DFT results

| Compound | Space group | Functional | ρ × λ (worst axis) [×10⁻¹⁶ Ω m²] |
|---|---|---|---|
| orthorhombic Rh2SiAs | Pmn21 | r²SCAN | 61.5 |
| orthorhombic scandium palladium germanide (Sc6Pd5Ge) | Immm | r²SCAN | 14.8 |
| orthorhombic Ca5LaPd6 intermetallic | Cmmm | r²SCAN | 27.6 |
| tetragonal SrZrRh2 intermetallic | P4/mmm | r²SCAN | 20.6 |
| tetragonal Pd3Au12Zn intermetallic | P4/mmm | r²SCAN | 11.2 |
| orthorhombic Ca6Pd5In intermetallic | Immm | r²SCAN | 17.7 |
| Tc3P | I-42m | r²SCAN | 29.4 |
| ZrIr4Si2 | Pnma | r²SCAN | 46.9 |
| Sr2Pd | C2/m | r2SCAN+rVV10 | 41.1 |
| Ba2AgAu3Al4 | P-4m2 | r²SCAN | 34.0 |
| tetragonal Y3Ru2Tl intermetallic | P4/mmm | r²SCAN | 13.1 |
| trigonal Sc3ZrC2S2 | P3m1 | r²SCAN | 187 |
| monoclinic lanthanum cobalt germanide (La4CoGe2) | P21/m | r²SCAN | 75.5 |
| tetragonal ScPt12Sn3 intermetallic | P4/mmm | r²SCAN | 45.2 |
| tetragonal tantalum germanide (TaGe2) | P4/nmm | r²SCAN | 56.4 |
| hexagonal Ta6NiGa2 intermetallic | P-62m | r²SCAN | 58.8 |
| Sc3RuPd2 | P4/mmm | r²SCAN | 15.0 |
| Ta2NbSe2S4 | Cm | r2SCAN+rVV10 | 924 |
| AgSb2 | P-3m1 | r2SCAN+rVV10 | 12.8 |
| Sc4BBr6 | Pbam | r2SCAN+rVV10 | 379 |
| tetragonal Y2Cu3Zn4Al intermetallic | P-4m2 | r²SCAN | 18.7 |
| LaPdBi | P63/mmc | r2SCAN+rVV10 | 368 |
| hexagonal scandium zirconium silicide (ScZrSi) | P-62m | r²SCAN | 44.7 |
| orthorhombic CaAu2Zn10 intermetallic | Fmmm | r²SCAN | 15.1 |